DFT results

Compound	Space group	Functional	Highest Γ-point phonon frequency without LO–TO splitting [cm^-1]	Minimum optical vibrational frequency [cm^-1]	Root mean square phonon frequency ω_rms [cm^-1]
Sc3TaB6	Amm2, orthorhombic	r²SCAN	785	158	473